MgBe3Al4B4 [P-43m], no spin by r2SCAN meta-GGA => formation energy 0.02 eV/atom
hexagonal calcium nickel boride (CaNi4B) [P6/mmm, hexagonal] by DFT (PBEsol) => formation energy -0.28 eV/atom
trigonal magnesium lanthanum iridium germanide (MgLaIr2Ge2) [P-3m1, trigonal] by BLYP => formation energy -0.69 eV/atom
tetragonal magnesium silver germanide (MgAg2Ge) [P4/mmm, tetragonal] by r2SCAN meta-GGA => formation energy -0.03 eV/atom
tetragonal Fe2Ge3O8 [P43212, tetragonal] by r2SCAN+U => formation energy -1.77 eV/atom
trigonal chromium selenide (Cr5Se8) [P-3m1, trigonal] by r2SCAN meta-GGA => formation energy -0.78 eV/atom
rhombohedral CaNi6Al12 intermetallic [R-3m, rhombohedral] by r2SCAN meta-GGA => formation energy -0.45 eV/atom
Ti5WZn2 [I4/mmm] by r2SCAN meta-GGA => formation energy -0.11 eV/atom